DFT results

1. CaFeO3 (calcium ferrate(IV)) (#62): r2SCAN+U DOS(EF) 0.12 per eV per atom
2. Ir1 Rh1 Sr6 (#38): r2SCAN+rVV10 DOS(EF) 0.61 per eV per atom